DFT results

1. rutile tin dioxide: PBEsol unit cell volume 72.70 Å³, number of atoms in the cell 6, volume per atom 12.12 Å³
2. tetragonal SrRu₂As₂ (strontium ruthenium arsenide) (I4/mmm): PBEsol unit cell volume 190.3 Å³, number of atoms in the cell 10